Computed values

Task: estimate the hybrid DFT (HSE06) result for the Ca_{Zr}-Ti_{Zr} associate in monoclinic ZrO2 [P2_1/c, no. 14] (remark: the host may rearrange around Ca_Zr–Ti_Zr(0)).
Answer: metastable (0/−) level relative to the valence band maximum 1.63 eV and metastable (0/−) level's depth below the conduction band minimum 3.58 eV

Task: estimate the hybrid DFT (HSE06) result for the Lu_{Hf}-Lu_{Hf} associate in baddeleyite-type HfO2 (remark: the host may rearrange around Lu_Hf–Lu_Hf(0)).
Answer: metastable (0/−) level relative to the valence band maximum 1.48 eV and metastable (0/−) level's depth below the conduction band minimum 4.20 eV